Calculated properties

Ba3P4O13 (P-1) by r²SCAN => shear modulus μ 24.9 GPa, tensile modulus 64.3 GPa, Poisson ratio (ν) 0.29, mass density 4.06 g/cm³, bulk modulus (K) 49.2 GPa, elastic anisotropy (universal index) 1.5 [observed: Ba3P4O13 (phase not stated): density 4.1 g/cm³ (Eu-doped)]
MgZr6In (No. 123) by r²SCAN => shear modulus μ 49.3 GPa, tensile modulus 125 GPa, Poisson ratio (ν) 0.27, mass density 6.37 g/cm³, bulk modulus (K) 90.4 GPa, elastic anisotropy (universal index) 0.48
Pd6PtAu (C2/m) by r²SCAN => shear modulus μ 53.9 GPa, tensile modulus 148 GPa, Poisson ratio (ν) 0.37, mass density 14 g/cm³, bulk modulus (K) 189 GPa, elastic anisotropy (universal index) 0.79
La2AgAl3 (No. 194) by r²SCAN => shear modulus μ 43.0 GPa, tensile modulus 108 GPa, Poisson ratio (ν) 0.25, mass density 5.78 g/cm³, bulk modulus (K) 72.2 GPa, elastic anisotropy (universal index) 0.02
Sr(N3)2 (No. 70) by r²SCAN => shear modulus μ 19 GPa, tensile modulus 50 GPa
K2Cd2Te3 (No. 15) by r2SCAN+rVV10 => shear modulus μ 11 GPa, tensile modulus 27 GPa
LuCu6In4GaO12 (No. 162) by r²SCAN => shear modulus μ 41 GPa, tensile modulus 113 GPa
cubic Laves phase TiCo2 by r²SCAN => shear modulus μ 79.6 GPa, tensile modulus 208 GPa, Poisson ratio (ν) 0.31, mass density 7.36 g/cm³, bulk modulus (K) 178 GPa, elastic anisotropy (universal index) 0.52